Computed values

* RuCoNi2 (space group Imm2): PBEsol+DMFT electronic specific heat coefficient 30.240 mJ/(mol K²)
* benitoite-type BaSi4O9: r²SCAN equilibrium volume at 300 K 12.39 Å³/atom, density ρ at T = 300 K 3.77 g cm⁻³, static bulk modulus 146 GPa, incompressibility at 0 K 143 GPa, incompressibility at 300 K 142 GPa, heat capacity at constant pressure (T = 300 K) 218 J/(mol K)
* FeAl4 (space group C2/c): r²SCAN energy above hull (E_hull) 104 meV/atom, E_coh 3.89 eV per atom, D(EF) 0.33 per eV per atom, band value of the electronic specific heat coefficient 3.85 mJ/(mol K²), density 3.20 g cm⁻³
* Ti5Ru4Ir (space group P4/mmm): r²SCAN energy above hull (E_hull) 15 meV/atom, E_coh 6.43 eV per atom, D(EF) 0.35 per eV per atom, band value of the electronic specific heat coefficient 8.3 mJ/(mol K²), density 9.58 g cm⁻³, formation energy with SOC -0.852 eV per atom
* Sc4InC2S (space group P-6m2): r²SCAN energy above hull (E_hull) 12 meV/atom, E_coh 5.69 eV per atom, D(EF) 0.18 per eV per atom, band value of the electronic specific heat coefficient 3.44 mJ/(mol K²), density 4.27 g cm⁻³
* amorphous Si21C51H28 (2.037 g/cc): r2SCAN+rVV10 (remark: a learned potential made the glass; the alloy has partly unmixed) vibrational contribution to the entropy at 300 K 1.009 k_B per atom, zero point energy EZP 172 meV/atom
* YFeSi (space group P4/nmm): PBEsol+DMFT electronic specific heat coefficient 7.671 mJ/(mol K²)
* Sr6PtAg2 (space group P21/c): r²SCAN energy above hull (E_hull) 22 meV/atom, E_coh 2.83 eV per atom, D(EF) 0.63 per eV per atom, band value of the electronic specific heat coefficient 13.32 mJ/(mol K²), density 4.42 g cm⁻³, formation energy with SOC -0.351 eV per atom
* ScPt5Ga (space group P4/mmm): r²SCAN energy above hull (E_hull) 33 meV/atom, E_coh 5.89 eV per atom, D(EF) 0.59 per eV per atom, band value of the electronic specific heat coefficient 9.80 mJ/(mol K²), density 16.02 g cm⁻³, formation energy with SOC -0.813 eV per atom
* TiNb2Ru (space group F-43m), at 9 GPa: PBEsol+DMFT electronic specific heat coefficient 10.656 mJ/(mol K²)
* Ta3V3Pt2 (space group R32): PBEsol+DMFT electronic specific heat coefficient 37.912 mJ/(mol K²)
* Sr2PdPtN (space group P4/mmm): r²SCAN energy above hull (E_hull) 84 meV/atom, E_coh 4.31 eV per atom, D(EF) 0.27 per eV per atom, band value of the electronic specific heat coefficient 3.20 mJ/(mol K²), density 7.45 g cm⁻³, formation energy with SOC -0.667 eV per atom
* SrNi2In (space group Pmma): r²SCAN energy above hull (E_hull) 79 meV/atom, E_coh 3.58 eV per atom, D(EF) 0.74 per eV per atom, band value of the electronic specific heat coefficient 7.00 mJ/(mol K²), density 6.67 g cm⁻³
* Ti3Sn (space group Pm-3n): PBEsol+DMFT electronic specific heat coefficient 20.400 mJ/(mol K²)
* KNaSmNbO5 (space group P4/nmm): r²SCAN vibrational entropy at 50 K 18.9 J/(mol K), vibrational entropy at 100 K 62.1 J/(mol K), vibrational entropy at 200 K 145.8 J/(mol K), vibrational entropy at 298 K 212.4 J/(mol K), vibrational entropy at 600 K 350.1 J/(mol K), vibrational entropy at 1000 K 460.8 J/(mol K)
* SnSbF5 (space group Pbcm): r2SCAN+rVV10 vibrational entropy at 50 K 30.1 J/(mol K), vibrational entropy at 100 K 79.8 J/(mol K), vibrational entropy at 200 K 161.7 J/(mol K), vibrational entropy at 298 K 221.2 J/(mol K), vibrational entropy at 600 K 336.0 J/(mol K), vibrational entropy at 1000 K 423.5 J/(mol K)